PET-OMAD-S (machine-learned potential) predicts that Ti₃NbCo₁₂ [#65] has a cell volume V of 354.8 Å³ and a number of atoms in the cell of 32.
r²SCAN gives Y₂ScPtGa₃Ge₂ [#38] a volume of the unit cell of 343.8 Å³ and a number of atoms in the cell of 18.
GGA-PBE predicts that Nd2Te3 [Pnma] has a unit-cell volume of 659.8 Å³ and a number of formula units Z of 4.
r²SCAN predicts that Zr₃Sb [#82] has a unit cell volume of 742.4 Å³, a number of atoms in the cell of 32 and a volume per atom of 23.20 Å³.
LAK gives W₃Mo₂ [#139] a cell volume of 162.2 Å³ and a number of formula units Z of 2.
r²SCAN gives Ag2InAlO4 [Pbcm] a volume of the conventional unit cell of 408.6 Å³, a number of formula units Z of 4 and a volume per atom of 12.77 Å³.
r²SCAN gives PbHgSTe [#25] a conventional cell volume (Z = 1) of 121.7 Å³.
DFT-LDA predicts that α-VIr has a cell volume V of 104.7 Å³, a number of formula units Z of 4 and a volume per atom of 13.09 Å³.
rVV10 gives Fe₂Ga₂S₅ [#164] (remark: not the ground state) a unit cell volume of 173.7 Å³ and a number of atoms in the cell of 9.
GGA-PBEsol gives Co₂Ni₂PdPt₅Cu₆ [#1] a cell volume V of 201.7 Å³, a number of atoms in the cell of 16 and a volume per atom of 12.61 Å³.
DFT-LDA gives YP₂O₆F [#24] a cell volume V (40 atoms) of 525.6 Å³.
r²SCAN predicts that ZrZn₂ [#191] has a volume of the conventional unit cell of 51.12 Å³ and a number of atoms in the cell of 3.
r2SCAN+rVV10 predicts that Rh₂CuTe [#225] has a unit cell volume (Z = 4) of 238.1 Å³.
MACE-MPA-0 (machine-learned potential) predicts that Ba₃SrNb₂O₉ [#164] has a unit cell volume (15 atoms) of 246.4 Å³.
PET-MAD-S 1.6 (machine-learned potential) gives GaAl₅N₄P₂ [#156] a unit cell volume of 158.9 Å³ and a number of formula units Z of 1.
PET-OMAD-S+D3(BJ) (machine-learned potential) gives AlB2N3 [I-4m2] a cell volume V of 86.08 Å³, a number of formula units Z of 2 and a volume per atom of 7.173 Å³.
r²SCAN predicts that cubic barium fluoride [#225] has a cell volume V of 236.8 Å³ and a number of atoms in the cell of 12.
DFT-LDA predicts that InGaAlAs₃ [#9] has a volume of the unit cell (24 atoms) of 573.2 Å³.
GGA-PBE predicts that Ge₃Sn₅ [#8] has a unit cell volume (16 atoms) of 514.1 Å³.
r2SCAN+rVV10 predicts that KAgCmTe₃ [#63] has a unit-cell volume (24 atoms) of 777.6 Å³.
MACE-MPA-0 (machine-learned potential) predicts that KU₂S₆ [#71] has a cell volume V (Z = 2) of 425.0 Å³.
revPBE predicts that Co₂ZrSi₂ [#139] has a cell volume V of 137.9 Å³ and a number of atoms in the cell of 10.
GGA-PBEsol predicts that NaLiTiF₆ [#149] has a cell volume of 104.1 Å³ and a number of atoms in the cell of 9.
HSE gives Ba2In2O5 [C2/m] a cell volume (18 atoms) of 309.7 Å³ and a volume per atom of 17.20 Å³.